According to r2SCAN+U, MgFeO(BO3) (Pnma) has a shortest B–O bond length of 1.34 Å, a shortest Fe–O bond length of 1.97 Å and a shortest Mg–O bond length of 2.00 Å.
At the r2SCAN level, RuTa4S8 (P63/mmc) shows a ΔE_f of -1.18 eV per atom.
At the r2SCAN level, CuInMo2O8 (C2/c) shows a Cu 3d PDOS per atom integrated over occupied states of 9.5, a mean energy of the filled copper 3d states measured from the valence band edge of -1.07 eV, an In 5s PDOS per atom integrated over occupied states of 0.5, a mean energy of the filled indium 5s states measured from the valence band edge of -7.37 eV, an In 5p PDOS per atom integrated over occupied states of 0.7 and a mean energy of the filled indium 5p states measured from the valence band edge of -6.01 eV.
At the r2SCAN level, Mg2Rh (I4/mmm) shows a temperature derivative of thermal pressure in the a direction at room temperature of 3.3 MPa/K, a ∂P_b/∂T at constant strain at room temperature of 3.3 MPa/K and a c-axis thermal pressure coefficient at room temperature of 1.9 MPa/K.
According to r2SCAN, La2ScIn2 (C2/m) has an In 5s PDOS per atom integrated over occupied states of 1.2, a centroid of the occupied In 5s PDOS (E_F = 0) of -5.28 eV, an In 5p PDOS per atom integrated over occupied states of 2.5 and a centroid of the occupied In 5p PDOS (E_F = 0) of -1.18 eV.
According to HSE06+SOC, hole transport in Cu3AsSeS3 (Cm) has a Seebeck coefficient α for a doping density of 1e+18/cm³ at 600 K of 248 μV/K, a Seebeck coefficient α for a doping density of 1e+19/cm³ at 600 K of 426 μV/K, a Seebeck coefficient α for a doping density of 1e+20/cm³ at 600 K of 252 μV/K and a Seebeck coefficient α for a doping density of 1e+21/cm³ at 600 K of 104 μV/K.
According to HSE06, Ac2Be2O5 (C2/c) has a calculated smallest valence-to-conduction band separation at the same k-point of 5.82 eV and a calculated band gap including spin-orbit coupling of 5.79 eV.
According to HSE06+D3(BJ), W3Se4STe (Cm) (pressurized to 4 GPa) has a calculated direct gap E_g,dir of 2.024 eV.
At the r2SCAN level, LaFeN3 (P-1) shows a d ln μ/d ln V of the magnetic moment μ of 1.13 and a bulk modulus of elasticity of 98.6 GPa.
According to HSE06, substitutional W on the Hf site in amorphous hafnium-silicon-nitrogen-oxygen (18.2 at.% Hf, 18.2 at.% Si, 18.2 at.% N and 45.5 at.% O) (mean of the individual site values) (remark: this method missed its lab check in oxides; a learned potential made the glass) has an ε_vert(0→+1) − E_VBM of 1.64 eV, an E_C − E_t, vertical transition 0 → +1 of 2.74 eV, an ε_vert(-1→0) − E_VBM of 2.59 eV and an E_C − E_t, vertical transition -1 → 0 of 1.80 eV.
According to r2SCAN+rVV10, RbPuTe4 (P4/nbm) has a V_zz(Rb) of -1.80 ×10²¹ V/m², a (V_xx − V_yy)/V_zz at the Rb site of 0.01, an unsigned quadrupole coupling constant (QCC) of Rb of 5.82 MHz, a highest ν_NQR(Rb) of 2.91 MHz, a V_zz(Te) of 70.8 ×10²¹ V/m² and a (V_xx − V_yy)/V_zz at the Te site of 0.24.
At the r2SCAN with HSE06 band edges level, substitutional F on the O site in CsTaB2O6 (Pmn2_1) (2a position with (x, y, z) = (0, 0.04, 0.38)) (remark: further charges may be stable) shows a zero-phonon transition energy for hole capture by the q = 0 defect of 4.31 eV, a Franck-Condon shift d_FC for capture of a hole by a center of charge 0 of 0.58 eV, an average phonon energy ⟨ħω⟩ for hole trapping at a defect of charge 0 of 132 meV, a classical barrier for nonradiative hole capture in charge state 0 of 5.95 eV and a PL band maximum ħω_max for radiative capture of a VBM hole in charge state 0 of 3.73 eV.